DFT results

## Ti₂FePdCu₂Al₂ (P4̄m2, tetragonal)
r2SCAN + spin-orbit coupling results
magnetocrystalline anisotropy K: 0.051 MJ/m³
magnetic anisotropy ΔE: 0.035 meV per magnetic atom

## Ni5Pt (Cm)
r2SCAN + spin-orbit coupling results
magnetocrystalline anisotropy K: 0.80 MJ/m³
magnetic anisotropy ΔE: 0.069 meV per magnetic atom
μ₀H_a: 2.9 T
magnetic hardness parameter √(K/(μ₀M_s²)): 1.46
theoretical maximum energy product: 95 kJ/m³
total spin magnetisation (μ₀M_spin): 0.69 T

## Rb₂FeIF₆ (I4/mmm, tetragonal)
r2SCAN + spin-orbit coupling results
magnetocrystalline anisotropy K: -0.68 MJ/m³

## chromic sulfate (Cr₂(SO₄)₃) (R3̄, rhombohedral)
r2SCAN + spin-orbit coupling results
magnetocrystalline anisotropy K: -0.012 MJ/m³
magnetic anisotropy ΔE: -0.0082 meV per magnetic atom

## manganese(II) hexacyanoruthenate(II) (Mn₂Ru(CN)₆) (P3̄1m, trigonal)
r2SCAN + spin-orbit coupling results
magnetocrystalline anisotropy K: 0.12 MJ/m³
magnetic anisotropy ΔE: 0.076 meV per magnetic atom